{"compound": "Zr5AgPb3", "space_group": "P6_3/mcm", "method": "r2SCAN meta-GGA", "electrons per atom (filled shells, Zr 4d)": 3.1, "band centre from the Fermi level (filled shells, Zr 4d) [eV]": -1.55, "electrons per atom (filled shells, Ag 4d)": 9.7, "band centre from the Fermi level (filled shells, Ag 4d) [eV]": -5.41, "electrons per atom (filled shells, Pb 6s)": 1.4, "band centre from the Fermi level (filled shells, Pb 6s) [eV]": -9.21}
{"compound": "Li2EuGeSe3S", "space_group": "Cm", "method": "r2SCAN meta-GGA", "electron mass (at 7° from a) [m_e]": 0.41, "electron mass (along b) [m_e]": 0.52, "electron mass (at 7° from the normal to the ab plane) [m_e]": 0.53}